Computed values

Q: What does r2SCAN give for the Au-In-Ga compound Au3In2Ga2 [C2/m]?
A: The density of states at the Fermi energy is 0.33 per eV per atom.

Q: What does r2SCAN give for ScHf2Cu4Si4 (scandium hafnium copper silicide) [Immm]?
A: The density of states at the Fermi energy is 0.32 per eV per atom.

Q: What does r2SCAN give for Fe2Ga9 [P21/c]?
A: The density of states at the Fermi energy is 0.29 per eV per atom.

Q: What does r2SCAN give for the Rb-In compound RbIn4 [I4/mmm]?
A: The density of states at the Fermi energy is 0.28 per eV per atom.

Task: estimate the r2SCAN result for Mn2Ga9 [P21/c].
Answer: density of states at the Fermi energy 0.32 per eV per atom

Q: What does r2SCAN give for the Sc-Ru-Zn compound Sc8RuZn2 [C2/m]?
A: The density of states at the Fermi energy is 0.55 per eV per atom.

Q: What does r2SCAN give for YCo2SiB [I4mm]?
A: The density of states at the Fermi energy is 0.40 per eV per atom.

Task: estimate the r2SCAN result for Fr2KZnF6 (francium potassium zinc fluoride) [Fm-3m].
Answer: density of states at the Fermi energy 0.88 per eV per atom

Task: estimate the r2SCAN result for Sc3AgO (scandium silver oxide) [Pm-3m].
Answer: density of states at the Fermi energy 0.75 per eV per atom

Task: estimate the r2SCAN result for the Ag-In-Sn compound Ag8InSn2 [C2/m].
Answer: density of states at the Fermi energy 0.29 per eV per atom

Q: What does r2SCAN+rVV10 give for FeTc2O8 (iron technetium oxide) [C2/m]?
A: The density of states at the Fermi energy is 0.22 per eV per atom.

Q: What does r2SCAN give for Zr5VSb2 (zirconium vanadium antimonide) [I4/mcm]?
A: The density of states at the Fermi energy is 0.86 per eV per atom.

Task: estimate the r2SCAN result for the Ba-Pd compound Ba2Pd [Pnma].
Answer: density of states at the Fermi energy 0.77 per eV per atom

Task: estimate the r2SCAN result for the Ba-Au-Ga compound BaAuGa [P63/mmc].
Answer: density of states at the Fermi energy 0.50 per eV per atom

Q: What does r2SCAN give for the Ac-Ag-Zn compound AcAg2Zn3 [P6/mmm]?
A: The density of states at the Fermi energy is 0.50 per eV per atom.

Task: estimate the r2SCAN+rVV10 result for Sn5Sb4Se [I4/mmm].
Answer: density of states at the Fermi energy 0.38 per eV per atom

Q: What does r2SCAN give for Sr3Ga2SnSi (strontium gallium tin silicide) [Imm2]?
A: The density of states at the Fermi energy is 0.28 per eV per atom.

Task: estimate the r2SCAN result for TaVMo2B4 (tantalum vanadium molybdenum boride) [Amm2].
Answer: density of states at the Fermi energy 0.44 per eV per atom

Task: estimate the r2SCAN result for Ag3S2Br2 [C2/m].
Answer: density of states at the Fermi energy 0.31 per eV per atom

Task: estimate the r2SCAN result for GdFeB4 (gadolinium iron boride) [Pbam].
Answer: density of states at the Fermi energy 0.20 per eV per atom

Task: estimate the r2SCAN result for the Mn-Fe-Ga compound MnFe4Ga [P-1].
Answer: density of states at the Fermi energy 0.57 per eV per atom

Task: estimate the r2SCAN result for the Sr-Pt-Ga-Sn compound Sr2Pt3Ga4Sn [P-4m2].
Answer: density of states at the Fermi energy 0.46 per eV per atom

Task: estimate the r2SCAN result for Ti3WC4 (titanium tungsten carbide) [I4/mmm].
Answer: density of states at the Fermi energy 0.27 per eV per atom

Task: estimate the r2SCAN+rVV10 result for CsRbPo5 [Cm].
Answer: density of states at the Fermi energy 0.055 per eV per atom